Simulation summary

Hf2MnAu [P4/mmm] / DFT (r2SCAN) / states at the Fermi level: 0.58 per eV per atom
V$_2$BiGdO$_8$ [I-4m2, #119] / DFT (r2SCAN) / formation energy: -2.7 eV/atom
film of Rh(111) on SrZn$_2$As$_2$(0001) / r²SCAN+rVV10 (remark: this method failed a lab check: work of separation) / work of separation: 2.40 J/m²
Ni$_2$SrP$_2$ [I4/mmm, #139] / DFT (LDA) (remark: doubtful: it relaxed to a cell whose proportions differ from the given one's by over 8%) / volume: 15 Å³/atom
Y4O4Te3 [Amm2] / DFT (r2SCAN) / density: 5.96 g/cm³
Cs2AuTaS4 [Fddd] / r²SCAN+rVV10 / field gradient Vzz (Cs): 1.45 ×10²¹ V/m² / field gradient's asymmetry (Cs): 0.40 / quadrupole coupling size (Cs): 0.120 MHz / highest NQR line (Cs): 0.025 MHz / field gradient Vzz (Ta): 2.98 ×10²¹ V/m²
glassy Al$_{42.86}$O$_{42.86}$N$_{14.29}$, V$_\text{O}$ defect, mean over sites, Fermi level at the valence band's top, against O2 molecules / DFT (r2SCAN) (remark: the same calculation in HSE06 failed its lab check in oxides; a learned potential made the glass) / formation energy (charge +2): 1.69 eV / formation energy (charge +1): 4.35 eV / formation energy (charge 0): 6.28 eV / formation energy (charge -1): 10.26 eV / formation energy (charge -2): 14.25 eV
film of monoclinic Ga$_2$O$_3$(100) on ZnAl$_2$Te$_4$(100) / r²SCAN+rVV10 / work of separation: 0.181 J/m² / shortest distance across: 3.17 Å / interface dipole: 0.306 eV
AuBa$_8$P$_5$ [I-4, #82] / hybrid DFT (HSE06) / computed least direct gap: 1.57 eV / computed band gap with spin-orbit coupling: 1.30 eV / computed least direct gap with spin-orbit coupling: 1.41 eV
Zr$_8$N$_3$O$_2$ [C2/m, #12], Sn$_\text{Zr}$ defect (next to 2 N and 2 O), 1 in 16 / r²SCAN+SOC (remark: doubtful: it includes the strain energy of another functional's geometry) / substitution energy: 2.5 eV
amorphous Al53Si34Y13 oxide / r²SCAN+rVV10 (remark: a learned potential made the glass) / Cahill-Pohl minimum thermal conductivity at 300 K: 1.2 W/(m K) / Cahill-Pohl minimum thermal conductivity at high temperature: 1.4 W/(m K) / longitudinal speed of sound: 6.51 km/s / transverse speed of sound: 3.70 km/s
CaCuGa5 [P4/mmm] / DFT (r2SCAN) / volume: 18 Å³/atom
B$_4$C [Cm, #8], F$_\text{C}$ defect, site 2a at 0.82 0 0.7 / r²SCAN with HSE06 band edges (remark: further charges may be stable) / zero phonon line (electron capture at charge +1): 1.94 eV / relaxation energy (electron capture at charge +1): 1.31 eV / mean phonon energy (electron capture at charge +1): 39 meV / lower bound on the Huang Rhys factor (electron capture at charge +1): 33.3 / classical barrier to nonradiative capture (electron capture at charge +1): 0.08 eV
LiYCuIn [F-43m] / DFT (r2SCAN) / states at the Fermi level per eV per atom of its element (Y 4d): 0.43 / states at the Fermi level per eV per atom of its element (Cu 3d): 0.038 / states at the Fermi level per eV per atom of its element (In 5s): 0.002 / states at the Fermi level per eV per atom of its element (In 5p): 0.094
Ca8Ge7VO24 [P-1] / r²SCANh / computed band gap: 2.2 eV
SiSe$_2$ [P-3m1, #164] / r²SCAN+D3(BJ) / lattice constant a: 3.478 Å / lattice constant c: 6.155 Å / density: 4.791 g/cm³ / mean distance to the nearest neighbour: 2.459 Å / mean distance from Se to its 3 nearest neighbours: 2.459 Å [experiment: SiSe2 (Ibam): density 3.65 g/cm³]
CaPb2Te2Se [Immm] / PET-OMat-S (machine-learned potential) (remark: without LO-TO splitting) / highest zone-center phonon: 171 cm-1
RuYbCa$_2$O$_6$ [P2$_1$/c, #14], at 600 K / DFT (r2SCAN) / frequency below which heat is carried in 100 nm grains (50%): 68 cm-1 / frequency below which heat is carried in 100 nm grains (90%): 212 cm-1
TaNb2 [I4/mmm], (001) surface, 14.8 Å film / DFT (r2SCAN) / computed band gap: 0.0 eV
Pd$_4$Sr$_4$O$_{11}$ [P1, #1] / hybrid DFT (HSE06) / computed band gap: 0.5 eV
Pt$_9$PdHf$_2$ [P4/mmm, #123] / DFT (r2SCAN) / computed band gap: 0.0 eV
GaCuRh$_2$Y$_4$ [P4/mmm, #123] / DFT (r2SCAN) / colour CIELAB (L*): 67 / colour CIELAB (a*): 5 / colour CIELAB (b*): 0.00 / colour CIELAB (C*): 5
FeMg$_2$BiO$_6$ [R3, #146], at 600 K / r²SCAN+U / cubic forces at classical thermal displacements percent of harmonic: 21 / four phonon percent of heat carrying phonons scattering: 6 / tunnelling percent of conductivity: 12
BiY$_8$Sb$_3$Te$_4$ [R-3m, #166] / r²SCAN+rVV10 / colour CIELAB (L*): 62 / colour CIELAB (a*): -3 / colour CIELAB (b*): -4 / colour CIELAB (C*): 5
Sn$_3$Ir$_4$Si [Pm, #6] / DFT (r2SCAN) / formation energy: -0.3 eV/atom
AlBrI$_2$ [P-1, #2] / r²SCAN+D3(BJ) / volume: 39 Å³/atom
cubic perovskite TiBaO$_3$ / HLE16 / computed band gap: 1.7 eV [experiment: band gap 3.41 eV (thermal gap from high-temperature equilibrium conductivity (above 600 C), conductivity minimum vs PO2)]
YCo2Al9 [P6/mmm] / DFT (r2SCAN) / interband ε2 (0.5 eV): 39 / interband ε2 (0.75 eV): 33 / interband ε2 (1 eV): 29 / interband ε2 (1.25 eV): 33 / interband ε2 (1.5 eV): 45 / interband ε2 (2 eV): 31
RhLaBa$_2$ [P4/nmm, #129] / DFT (r2SCAN) / nearest neighbours (Ba–Rh): 2.91 Å / nearest neighbours (La–Rh): 2.91 Å / nearest neighbours (Ba–Ba): 4.19 Å
HfSSe on WTeSe / r²SCAN+rVV10 with HSE06 band edges (remark: this method failed a lab check: barrier for holes) / hole barrier from the lower sheet into the upper: 0.764 eV
cuspidine-type Ga$_2$Pr$_4$O$_9$, Mg$_\text{Pr}$ defect, site 4e at 0.17 0.62 0.57 / r²SCAN with HSE06 band edges / zero phonon line (electron capture at charge 0): 3.95 eV / relaxation energy (electron capture at charge 0): 1.51 eV / mean phonon energy (electron capture at charge 0): 50 meV / lower bound on the Huang Rhys factor (electron capture at charge 0): 30.2 / classical barrier to nonradiative capture (electron capture at charge 0): 0.99 eV / emission peak if radiative (electron capture at charge 0): 2.44 eV
Cs3LiMg2Cl8 [P-3m1] / r²SCAN+rVV10 / electrons per atom (filled shells, Cs 5p): 6.0 / band centre from the valence band top (filled shells, Cs 5p): -5.68 eV / electrons per atom (filled shells, Cl 3p): 5.8 / band centre from the valence band top (filled shells, Cl 3p): -0.88 eV